Simulation summary

Within Boltzmann equation in r2SCAN, geikielite (MgTiO3) (space group R-3) is found to have a share of the lattice thermal conductivity that is tunnelling between modes at 300 K by the Boltzmann equation in r2SCAN of 4.69 %, a ratio of the lattice thermal conductivity in r2SCAN at 300 K in the best direction to that in the worst of 1.08, a lattice thermal conductivity in r2SCAN at 300 K in the worst direction of 11.35 W/(m K), a mean width of the phonons, as a share of their frequency, in r2SCAN at 300 K of 1.8 % and a mean lattice thermal conductivity at 300 K by the Boltzmann equation in r2SCAN of 11.98 W/(m K). Measurements on it find a thermal conductivity of 6.7 W/(m K) (ceramic, 298 K, 1.7% porosity). Within r2SCAN, monoclinic Al2C (space group P21/c, No. 14) is found to have a magnetic moment of 0.0 μB/atom. monoclinic AgRbS2SeZr (space group P21/m, No. 11) was studied in r2SCAN+rVV10, where its rms displacement at 298 K (S, a) equals 0.099 Å, its rms displacement at 298 K (S, b) equals 0.087 Å and its rms displacement at 298 K (S, c) equals 0.102 Å. Within r2SCAN+rVV10, rhombohedral BrCl2IMn2 (space group R3m, No. 160) (uniaxial [0001] strain of +0.5%) is found to have an electron effective mass of 1.65 m_e. Within r2SCAN, monoclinic Ca2LaO6Sb (space group Pc, No. 7) is found to have a nearest neighbours (Sb–O) of 1.98 Å, a nearest neighbours (Ca–O) of 2.26 Å and a nearest neighbours (La–O) of 2.39 Å. tetragonal BaCdFP (space group P4/nmm, No. 129) was studied in HSE06, where its calculated band gap equals 1.9 eV. Within r2SCAN, tetragonal CMnY2Zn (space group P4/mmm, No. 123) is found to have an electrons per atom (filled shells, C 2p) of 3.5 and a band centre from the Fermi level (filled shells, C 2p) of -2.82 eV. Within r2SCAN+rVV10 shifted to the HSE06 gap, monoclinic AlBrS (space group C2/m, No. 12) is found to have a refractive index at long wavelengths of 1.96, an electronic permittivity of 3.83, a refractive index at 589 nm of 2.00, a birefringence at long wavelengths of 0.101, a birefringence at 589 nm of 0.108 and a Abbe number of 30.